The 151Eu Mössbauer spectrum of Eu5Pt2 (C2/c) was studied in r2SCAN meta-GGA, where its ⟨δ⟩ relative to EuF3 equals -4.7 mm/s.